Computed values

| formula | symmetry | system | method | remark | result |
|---|---|---|---|---|---|
| B-Ta2O5 | C2/c | interstitial O | r2SCAN with HSE06 band edges | - | spectral width of the emission at T = 300 K (h⁺ capture, initial q = -2) 0.63 eV |
| amorphous silicon aluminum zirconium strontium oxynitride (Si0.42Al0.23Zr0.23Sr0.12O0.81N0.637) | - | - | r2SCAN+rVV10 | a learned potential made the glass | ion-clamped dielectric constant 3.82; static dielectric constant ε0 11.8 |
| cubic ScRh3C | Pm-3m | (111)-oriented surface, terminated by a half-occupied layer of C over ScRh3 | r²SCAN | - | perpendicular relaxation of the outermost carbon atoms away from the slab's central plane -0.23 Å |
| rhombohedral NaAlSnPbO6 | R3 | - | SCAN | - | me* 0.28 m_e |
| Ag3Au5Al6 | Amm2 | - | SevenNet-0 (machine-learned potential) | - | enthalpy of formation -0.27 eV per atom |
| orthorhombic CoNiSi | Pnma | - | GGA-PBEsol | - | mean atomic volume 10.4 Å³ per atom |
| triclinic V2S3 | P-1 | (010)-oriented surface, terminated by a half-occupied layer of VS2 over a half-occupied layer of VS2 and V2S2 | r²SCAN | - | sphere-integrated magnetic moment of the topmost vanadium atoms 0.04 μB |
| tetragonal TaNbSi2Sb2 | P4mm | - | r²SCAN | - | intraband plasma frequency 2.35 eV; root-mean-square Fermi velocity 4.80 ×10⁵ m/s; product of electrical resistivity ρ and carrier mean free path λ 45.4 ×10⁻¹⁶ Ω m²; lowest Drude plasma frequency 2.30 eV; maximum plasma energy ħω_p 2.38 eV; resistivity–mean free path product along the best axis 42.8 ×10⁻¹⁶ Ω m² |
| rhombohedral LaCuF6 | R-3 | - | r2SCAN shifted to the HSE06 gap | - | ordinary refractive index at 589 nm 1.63; refractive index nc at 589 nm 1.65 |
| Li2CuSb | F-43m | - | r²SCAN | - | powder SHG coefficient 118 pm/V; largest nonlinear optical coefficient d with fundamental and second harmonic polarised in the same direction 161 pm/V; refractive index n 3.826; Miller coefficient 0.046 pm/V |
| tetragonal LaVO4 | I4_1/amd | interstitial O (O_i) | r2SCAN with HSE06 band edges | - | spectral width of the emission at T = 300 K (h⁺ capture, initial q = -2) 0.72 eV |
| C14H32Br6P2Se | P-1 | - | r2SCAN+rVV10 | - | stiffness coefficient c24 -0.6 GPa; stiffness coefficient c25 0.3 GPa; stiffness coefficient c26 -2.6 GPa; stiffness coefficient c34 4.3 GPa; stiffness coefficient c35 2.3 GPa; stiffness coefficient c36 1.2 GPa |
| triclinic Li8Nb2O9 | P-1 | substitutional Cl on the O site (ClO), Wyckoff position 2i (0.42, 0.36, 0.06) | r2SCAN with HSE06 band edges | further charges may be stable | (+/0) donor level above the valence band 3.95 eV |
| orthorhombic CuPtIrS4 | Imma | - | HSE | - | computed smallest direct band-gap energy Eg,dir 0.92 eV; computed energy gap including spin-orbit interaction 0.93 eV; computed lowest direct bandgap including spin-orbit interaction 0.93 eV |
| hexagonal Al(IO3)3 | P6_3 | for T = 300 K | r²SCAN | - | lattice contribution to the thermal conductivity along a within one grain of size 100 nm 1.7 W/m·K; b-axis κph within one 100 nm crystallite 1.7 W/m·K; c-axis lattice thermal conductivity of a single 100 nm grain 1.6 W/m·K |
| monoclinic La2IrCu | P2_1/m | - | r²SCAN | - | absorptive part of the interband relative permittivity at 3 eV 14; absorptive part of the interband relative permittivity at 5 eV 8.4 |
| monoclinic Li4PtRuO6 | C2 | - | r²SCAN | - | shortest Ru–O bond length 1.99 Å; shortest Pt–O bond length 2.02 Å; shortest Li–O bond length 2.07 Å |
| monoclinic SiMnSe4 | C2/m | - | rVV10 | - | lowest optical phonon frequency at Γ (imaginary shown as negative) 96.01 cm-1 |
| monoclinic La6P3As2Bi | C2/m | - | r²SCAN | - | mean atomic volume 29.9 Å³ per atom |
| MgInCrO4 | P4122 | - | r2SCAN+U | - | E_hull 42 meV atom⁻¹; mass density 5.25 g/cm3 |
| Nd2O2Te(101) [I4/mmm] with a BaO(100) [Fm-3m] overlayer, coincidence cell 2 | - | - | r2SCAN+rVV10 | - | interfacial work of separation 1.13 J/m2; shortest interfacial contact distance 2.31 Å; interface dipole potential step ΔV -0.494 eV |
| rhombohedral Ba3Pd7Al2 | R-3m | - | r²SCAN | - | absorptive part of the interband relative permittivity at 0.5 eV 69; absorptive part of the interband relative permittivity at 0.75 eV 31; absorptive part of the interband relative permittivity at 1 eV 22; absorptive part of the interband relative permittivity at 1.25 eV 15; absorptive part of the interband relative permittivity at 1.5 eV 20; absorptive part of the interband relative permittivity at 2 eV 15 |
| hexagonal AgCoO2 | P6_3/mmc | for T = 600 K | r2SCAN+U | - | κ_lat 34 W/m·K; lattice thermal conductivity without isotope scattering 34 W/m·K; lattice thermal conductivity including grain-boundary scattering (100 nm grains) 24 W/m·K; phonon thermal diffusivity Dph 9.7 mm²/s; CV 3.48 MJ/(m³ K); heat-capacity-weighted anharmonic phonon linewidth as a percentage of frequency 1.0 |
| triclinic C9H6FNO3S | P-1 | - | r2SCAN+rVV10 | - | stiffness coefficient c44 7.0 GPa; stiffness coefficient c55 6.5 GPa; stiffness coefficient c66 4.9 GPa; stiffness coefficient c14 -0.8 GPa; stiffness coefficient c15 0.5 GPa; stiffness coefficient c16 -3.1 GPa |
| triclinic AgPb(BF4)F2 | P1 | - | r2SCAN+rVV10 | - | conduction-band density-of-states effective mass 1.2 m_e; conduction band effective density of states Nc at 300 K 3.3e+19 cm⁻³; energy difference between the first and second conduction bands 2.08 eV; mh 6.5 m_e; density of states effective mass of holes 11 m_e; valence-band effective DOS at 300 K 8.7e+20 cm⁻³ |
| RbV5S8 | Cm | at 300 K | r²SCAN | - | median group speed of heat-carrying modes in the direction of best heat conduction 2.0 km/s; median τ of heat-carrying phonons along the κ_max direction 8.5 ps |
| rock-salt MgS | - | - | HSE | - | computed smallest direct band-gap energy Eg,dir 4.83 eV; computed energy gap including spin-orbit interaction 3.77 eV |
| monoclinic MgVF5 | C2/c | - | Hartree-Fock | - | maximum spin magnetic moment on a single atom 1.901 μB |
| tetragonal SrPd8Zn4 | I4/mmm | - | r²SCAN | - | shortest Pd–Zn bond length 2.58 Å; shortest Sr–Pd bond length 3.05 Å |
| β-Si3N4 | P6_3/m | O–vacancy defect pair (ON–VN) | HSE | O_N–v_N(-2) has rearranged away from the named sites | total magnetization for charge state q = -2 0 μB |
| monoclinic Ca3IrSn3 | C2/m | - | r²SCAN | - | DOS at the Fermi level (SOC included) 0.48 per eV per atom |
| CaPo | Fm-3m | holes | HSE06 + spin-orbit coupling | - | S at carrier concentration 1e+18 cm⁻³ and T = 900 K 543 μV/K; S at carrier concentration 1e+19 cm⁻³ and T = 900 K 348 μV/K; S at carrier concentration 1e+20 cm⁻³ and T = 900 K 166 μV/K |